Computed values

Mg4 N8 Ta3 Zn1 [R-3m]
functional: DFT (r2SCAN)
elastic modulus c$_{11}$: 442 GPa
elastic modulus c$_{12}$: 138 GPa
elastic modulus c$_{13}$: 88.8 GPa
elastic modulus c$_{33}$: 420 GPa
elastic modulus c$_{44}$: 123 GPa
elastic modulus c$_{14}$: 27.4 GPa

HfZrGa2 [I-4m2]
functional: DFT (r2SCAN)
elastic modulus c$_{11}$: 212 GPa
elastic modulus c$_{12}$: 93.0 GPa
elastic modulus c$_{13}$: 65.7 GPa
elastic modulus c$_{33}$: 283 GPa
elastic modulus c$_{44}$: 70.9 GPa
elastic modulus c$_{66}$: 142 GPa

B2 Ni7 Y3 [P6$_{3}$/mmc]
functional: DFT (r2SCAN)
elastic modulus c$_{11}$: 247 GPa
elastic modulus c$_{12}$: 95.1 GPa
elastic modulus c$_{13}$: 93.3 GPa
elastic modulus c$_{33}$: 264 GPa
elastic modulus c$_{44}$: 65.8 GPa

Nb1 Sc1 Zr2 [P4/mmm]
functional: DFT (r2SCAN)
elastic modulus c$_{11}$: 134 GPa
elastic modulus c$_{12}$: 56.9 GPa
elastic modulus c$_{13}$: 75.9 GPa
elastic modulus c$_{33}$: 90.1 GPa
elastic modulus c$_{44}$: 34.8 GPa
elastic modulus c$_{66}$: 42.6 GPa

Li$_{2}$Al$_{2}$Si$_{4}$O$_{11}$(OH)$_{2}$·H$_{2}$O [P1]
functional: DFT (r2SCAN)
elastic modulus c$_{24}$: -3.1 GPa
elastic modulus c$_{25}$: 13.4 GPa
elastic modulus c$_{26}$: -6.5 GPa
elastic modulus c$_{34}$: 5.1 GPa
elastic modulus c$_{35}$: 8.1 GPa
elastic modulus c$_{36}$: -4.1 GPa

As2 P3 Sc6 Te1 [C2/m]
functional: DFT (r2SCAN)
elastic modulus c$_{11}$: 202 GPa
elastic modulus c$_{12}$: 37.2 GPa
elastic modulus c$_{13}$: 40.4 GPa
elastic modulus c$_{22}$: 174 GPa
elastic modulus c$_{23}$: 67.5 GPa
elastic modulus c$_{33}$: 170 GPa

FeGaIrO6 [P-31c]
functional: r2SCAN+U
elastic modulus c$_{11}$: 351 GPa
elastic modulus c$_{12}$: 155 GPa
elastic modulus c$_{13}$: 129 GPa
elastic modulus c$_{33}$: 233 GPa
elastic modulus c$_{44}$: 95.0 GPa
elastic modulus c$_{15}$: -12.2 GPa

BaZnTe2O7 [Ama2]
functional: DFT (r2SCAN)
elastic modulus c$_{44}$: 28.0 GPa
elastic modulus c$_{55}$: 38.0 GPa
elastic modulus c$_{66}$: 30.6 GPa